{"formula": "cubic Mg7ZnSi4", "sg": "P-43m, no. 215", "xc": "SCAN", "unit cell volume [Å³]": 244.4, "number of formula units Z": 1}
{"formula": "rhombohedral LiCa3Mg", "sg": "R-3m, no. 166", "xc": "r²SCAN+rVV10", "cell volume V (hexagonal axes) [Å³]": 1019, "number of formula units Z": 6}
{"formula": "monoclinic lithium teflate (LiTeOF5)", "sg": "C2/m, no. 12", "xc": "DFT-r2SCAN", "cell volume V (Z = 4) [Å³]": 532.8}
{"formula": "Pb2OF2", "sg": "C2/m", "xc": "rev-vdW-DF2", "cell volume V [Å³]": 408.1, "number of formula units Z": 4}
{"formula": "L21 Co2ZrSn", "xc": "DFT-r2SCAN", "unit-cell volume (Z = 4) [Å³]": 245.4}
{"formula": "C15 ZrCo2", "sg": "Fd-3m, no. 227", "xc": "DFT-PBEsol", "unit cell volume [Å³]": 314.2, "number of formula units Z": 8}
{"formula": "orthorhombic YTeSe", "sg": "Immm, no. 71", "xc": "r²SCAN+rVV10", "cell volume (12 atoms) [Å³]": 331.2}
{"formula": "CsCl-type thallium(I) chloride", "xc": "DFT-r2SCAN", "cell volume V [Å³]": 56.42, "number of formula units Z": 1, "volume per atom [Å³]": 28.21}
{"formula": "orthorhombic K4(O2)F2", "sg": "Cmmm, no. 65", "xc": "r²SCAN+rVV10", "unit cell volume [Å³]": 349.8, "number of atoms in the cell": 16}
{"formula": "WV2TaC4", "sg": "Pmm2", "xc": "DFT-HSE06", "cell volume V [Å³]": 77.87, "number of atoms in the cell": 8}
{"formula": "monoclinic Zn3O2Te", "sg": "Cc, no. 9", "xc": "r²SCAN+rVV10", "volume of the unit cell (24 atoms) [Å³]": 379.0, "volume per atom [Å³]": 15.79}
{"formula": "Ir2PbB2", "sg": "I4/mmm", "xc": "OFR2", "unit cell volume (Z = 2) [Å³]": 139.3}